compound  functional  interface energy [J/m2]
Nb/diamond(001) interface  r²SCAN  3.26
TiSi$_2$/AlSb(001) interface  r²SCAN  1.32